formula, symmetry, functional, hole effective mass along a direction 13° from [011] [mₑ], hole effective mass along a direction 17° from [01−1] [mₑ]
C16H38Br2N2O2, "P-1, triclinic", r2SCAN+rVV10, 4.7, 10